DFT results

Formula	Symmetry	Theory	Result
tetragonal Au2BaF12	P-4m2, tetragonal	r2SCAN+rVV10	mean Bader charge on barium atoms 1.78 e; mean Bader charge on gold atoms 2.18 e; mean Bader charge on fluorine atoms -0.51 e
tetragonal Cu4PdPt4	I4/mmm, tetragonal	r2SCAN	mean Bader charge on palladium atoms 0.00 e; mean Bader charge on platinum atoms -0.32 e; mean Bader charge on copper atoms 0.31 e
Li5Cr3(PO4)4	P1	r2SCAN+U	mean Bader charge on lithium atoms 0.91 e; mean Bader charge on chromium atoms 1.67 e; mean Bader charge on phosphorus atoms 3.87 e; mean Bader charge on oxygen atoms -1.57 e
tetragonal Ge2Ni2PtRh	P4mm, tetragonal	r2SCAN	mean Bader charge on nickel atoms -0.02 e; mean Bader charge on rhodium atoms -0.20 e; mean Bader charge on platinum atoms -0.53 e; mean Bader charge on germanium atoms 0.38 e
tetragonal Al2Cu2Hf2NiPt	P-4m2, tetragonal	r2SCAN	mean Bader charge on hafnium atoms 1.60 e; mean Bader charge on nickel atoms -1.55 e; mean Bader charge on platinum atoms -2.56 e; mean Bader charge on copper atoms -0.82 e; mean Bader charge on aluminum atoms 1.27 e
triclinic CoCs2NbS4	P-1, triclinic	r2SCAN+rVV10	mean Bader charge on cesium atoms 0.82 e; mean Bader charge on cobalt atoms 0.65 e; mean Bader charge on niobium atoms 1.78 e; mean Bader charge on sulfur atoms -1.02 e
Mg2MnHfO6	R3	r2SCAN+U	mean Bader charge on magnesium atoms 1.76 e; mean Bader charge on manganese atoms 2.04 e; mean Bader charge on hafnium atoms 2.68 e; mean Bader charge on oxygen atoms -1.37 e
tetragonal Br2CeCs2S2	I4/mmm, tetragonal	r2SCAN+rVV10	mean Bader charge on cesium atoms 0.83 e; mean Bader charge on cerium atoms 1.97 e; mean Bader charge on sulfur atoms -1.08 e; mean Bader charge on bromine atoms -0.74 e
orthorhombic AuCu3Pd4	Pmma, orthorhombic	r2SCAN	mean Bader charge on palladium atoms -0.15 e; mean Bader charge on copper atoms 0.28 e; mean Bader charge on gold atoms -0.24 e
tetragonal AgSe3Te2	I4/mmm, tetragonal	r2SCAN+rVV10	mean Bader charge on silver atoms 0.40 e; mean Bader charge on tellurium atoms 0.34 e; mean Bader charge on selenium atoms -0.36 e
triclinic AgCa2F8Zn	P-1, triclinic	r2SCAN	mean Bader charge on silver atoms 1.27 e; mean Bader charge on calcium atoms 1.70 e; mean Bader charge on zinc atoms 1.52 e; mean Bader charge on fluorine atoms -0.77 e
trigonal CaCl6NaRu	P-31c, trigonal	r2SCAN+rVV10	mean Bader charge on sodium atoms 0.89 e; mean Bader charge on calcium atoms 1.60 e; mean Bader charge on ruthenium atoms 1.23 e; mean Bader charge on chlorine atoms -0.62 e
PtP2	Pnnm	r2SCAN	mean Bader charge on platinum atoms -0.17 e; mean Bader charge on phosphorus atoms 0.09 e
tetragonal NaCa2C3H	P4/mbm, tetragonal	r2SCAN	mean Bader charge on sodium atoms 0.79 e; mean Bader charge on calcium atoms 1.45 e; mean Bader charge on carbon atoms -0.98 e; mean Bader charge on hydrogen atoms -0.76 e
tetragonal AgBaGeNaS4	I-4, tetragonal	r2SCAN	mean Bader charge on sodium atoms 0.85 e; mean Bader charge on silver atoms 0.39 e; mean Bader charge on barium atoms 1.53 e; mean Bader charge on germanium atoms 1.44 e; mean Bader charge on sulfur atoms -1.05 e
hexagonal Co12Li2P7	P-6, hexagonal	r2SCAN	mean Bader charge on lithium atoms 0.88 e; mean Bader charge on cobalt atoms 0.15 e; mean Bader charge on phosphorus atoms -0.52 e
monoclinic NbS4W	Pm, monoclinic	r2SCAN+rVV10	mean Bader charge on niobium atoms 1.72 e; mean Bader charge on tungsten atoms 1.46 e; mean Bader charge on sulfur atoms -0.80 e
orthorhombic AsMnRh2	Immm, orthorhombic	r2SCAN	mean Bader charge on manganese atoms 0.89 e; mean Bader charge on rhodium atoms -0.42 e; mean Bader charge on arsenic atoms -0.04 e
monoclinic BrCeO4W	Pc, monoclinic	r2SCAN+U	mean Bader charge on cerium atoms 2.22 e; mean Bader charge on tungsten atoms 3.12 e; mean Bader charge on oxygen atoms -1.16 e; mean Bader charge on bromine atoms -0.71 e
monoclinic AgSr2	C2/m, monoclinic	r2SCAN	mean Bader charge on strontium atoms 0.86 e; mean Bader charge on silver atoms -1.73 e
rhombohedral PuRb3S8Y3	R-3m, rhombohedral	r2SCAN+rVV10	mean Bader charge on rubidium atoms 0.82 e; mean Bader charge on yttrium atoms 2.04 e; mean Bader charge on plutonium atoms 1.97 e; mean Bader charge on sulfur atoms -1.32 e
monoclinic ordered TlI0.2Cl0.8	C2/m, monoclinic	r2SCAN+rVV10	mean Bader charge on thallium atoms 0.70 e; mean Bader charge on iodine atoms -0.57 e; mean Bader charge on chlorine atoms -0.73 e
Rb4CeO4	P-1	r2SCAN	mean Bader charge on rubidium atoms 0.82 e; mean Bader charge on cerium atoms 2.14 e; mean Bader charge on oxygen atoms -1.35 e
hexagonal Ir2PtY3Zn3	P-62m, hexagonal	r2SCAN	mean Bader charge on yttrium atoms 1.71 e; mean Bader charge on iridium atoms -1.92 e; mean Bader charge on platinum atoms -1.52 e; mean Bader charge on zinc atoms 0.07 e